| Crystal | Space group | System | Method | Remark | Result |
|---|---|---|---|---|---|
| hexagonal Sr₃Ba₃Sb₂N₂ | P6₃/mmc, hexagonal | valence-band holes | r2SCAN + spin-orbit coupling | The undoped crystal's own electrons and holes change the coefficient by 10 μV/K or more up to 10¹⁸ per cm³ at 900 K, and the second set's often at heavier doping and lower temperature too. Those values hang on the gap, and on giving electrons and holes the same relaxation time. r2SCAN usually makes a gap too narrow. HSE06 gives these bands a gap of 1.25 eV | peak thermoelectric power factor per relaxation time at 600 K 12 ×10¹⁰ W/(m K² s); peak thermoelectric power factor per relaxation time at 900 K 19 ×10¹⁰ W/(m K² s) |
| Pnma Cr3C2(100) on Cmcm CrB(010) | - | - | r2SCAN+rVV10 | - | work of separation W_sep 5.87 J/m2; shortest nearest-neighbour distance across the interface 2.02 Å; work function difference (film minus the substrate) 0.141 eV |
| rhombohedral Ga₂Fe₃W₂ | R3m, rhombohedral | - | r2SCAN meta-GGA | - | shortest Fe–Ga distance 2.42 Å; shortest W–Fe distance 2.42 Å |
| triclinic VGaTl₂Cl₆ | P1̄, triclinic | - | HSE06 hybrid DFT | - | largest sphere-integrated V moment magnitude 1.76 Bohr magnetons |
| monoclinic Ga₂Ag₈Cu | C2/m, monoclinic | - | r2SCAN meta-GGA | - | interband ε2 at 0.5 eV 101; interband ε2 at 0.75 eV 50; interband ε2 at 1 eV 29; interband ε2 at 1.25 eV 19; interband ε2 at 1.5 eV 14; interband ε2 at 2 eV 9.6 |
| tetragonal Zr₂SiP₃ | P4̄m2, tetragonal | - | r2SCAN meta-GGA | - | shortest Si–P distance 2.50 Å; shortest Zr–P distance 2.68 Å |
| La2PtAgZn | P21/m | - | r2SCAN meta-GGA | - | DOS at the Fermi level (SOC included) 0.72 per eV per atom |
| Ni₀.₅Mg₁.₅GeO₄ | Fd3̄m, cubic | configurationally random alloy | r2SCAN+U | - | ΔEf -2.39 eV atom⁻¹ |
| orthorhombic La₃BO₃N₂ | Pnma, orthorhombic | T/K = 600 | r2SCAN meta-GGA | - | 3rd-order/2nd-order force ratio in percent for thermal displacements with classical statistics 19; percentage share of four-phonon interactions in the scattering of heat-conducting phonons 15; tunnelling contribution as a percentage of thermal conductivity 34 |
| triclinic Cd(CH₄N₂S)₂(SCN)₂·2H₂O | P1̄, triclinic | In_{Cd} center, Δμ from equilibrium with the host's decomposition products | r2SCAN+rVV10 with HSE06 band edges | - | formation energy (EF = Eg/2) 1.20 eV |
| rhombohedral Pt₃IrLa₈Te₄ | R3̄m, rhombohedral | - | r2SCAN+rVV10 | - | shortest La–Ir distance 2.92 Å; shortest La–Pt distance 2.97 Å; shortest La–Te distance 3.30 Å |
| Ti3GeO | Cmcm | - | r2SCAN meta-GGA | - | DOS at EF 0.46 per eV per atom |